YSc2AlN4 in Pm was studied in rMS-RPBEl, where its hole effective mass (harmonic mean over directions) equals 0.521 m₀.

Within GGA-PBEsol, Heusler HfPd2Sn in Fm-3m is found to have an average volume per atom of 17.3 Å^3/atom.

Y6Pt2Se3S in C2/m was studied in r²SCAN, where its enthalpy of formation equals -1.84 eV atom⁻¹.

Within r²SCAN+rVV10, CsGaC7Sb2 in C2/m is found to have an average volume per atom of 19.1 Å^3/atom.

Within HSE, Fe2GaC in C2/m (remark: not the ground state) is found to have a minimum optical phonon frequency ω_min at the Γ point (imaginary modes negative) of 104.0 cm⁻¹.

Na2TlRhCl6 in R3 was studied in r²SCAN+rVV10 shifted to the HSE06 gap, where its E_onset (direct absorption, α = 1/μm) equals 3.17 eV, its calculated energy difference ΔE (absorption onset minus band gap) equals 0.20 eV, its E_onset (direct absorption, α = 10/μm) equals 3.20 eV, its optical absorption coefficient for vertical transitions at a wavelength of 589 nm equals 0.00 per μm and its photovoltaic efficiency limit of a 0.5 μm film from direct optical transitions equals 2.8 %.

Within r²SCAN, the Mg2Ge3O8(100) surface in P4332 is found to have an E_surf of 1.20 J m-2.

Within r²SCAN+rVV10 shifted to the HSE06 gap, Rb2HgGeBr6 in R-3 is found to have a zero-frequency electronic refractive index of 2.39, an ε∞ of 5.69, a refractive index at a wavelength of 589 nm of 2.34, a zero-frequency electronic birefringence Δn(0) of 0.026, a birefringence (λ = 589 nm) of 0.031 and an E_onset (direct absorption, α = 1/μm) of 1.93 eV.

Within r²SCAN, KNa3Ag2As2 in Pm is found to have an electron density-of-states effective mass of 0.31 m₀, an effective conduction band density of states (300 K) of 4.4e+18 cm⁻³, an energy difference between the first and second conduction bands of 0.42 eV, a hole effective mass of 0.90 m₀, a hole DOS mass mdh of 1.5 m₀ and an effective density of states for holes at T = 300 K of 4.6e+19 cm⁻³.

Within r²SCAN, Sr2GaTaO6 in C2/m (T/K = 300) is found to have a phonon frequency below which 50% of the heat is carried of 114 cm⁻¹.

Within HSE, wurtzite CdSe (under uniaxial strain of -2.4% in the [1-100] direction) is found to have an effective mass of electrons of 0.11 m₀. Measurements on unstrained CdSe (P63mc) find an electron mass of 0.13 m_e (at Γ).

Ta2RuSi2 in P4/mbm was studied in r²SCAN, where its enthalpy of formation equals -0.60 eV atom⁻¹.

Ca4MgAg3 in P4/mmm was studied in r²SCAN, where its Ca 3d PDOS at EF (states/eV/Ca atom) equals 0.92 and its Ag 4d PDOS at EF (states/eV/Ag atom) equals 0.034.

Within r²SCAN, HoRhSi in Pnma is found to have an unscreened free-electron (Drude) plasma energy of 3.03 eV, a smallest principal value of unscreened ħω_p of 2.57 eV, a ħω of the lowest plasmon of 16.85 eV, a solar absorptivity of the opaque material of 50 %, a visible light transmittance of a 10 nm film of 28 % and a width of the photon-energy range with hyperbolic dispersion of 0.00 eV.

Within r²SCAN, ZrNi4Ga in F-43m is found to have a R(450 nm) of 54 %, a R(550 nm) of 51 %, a R(633 nm) of 56 % and a R(650 nm) of 57 %.

MgCd2Zn2O5 in R3m was studied in r²SCAN, where its calculated E_gap equals 0.69 eV.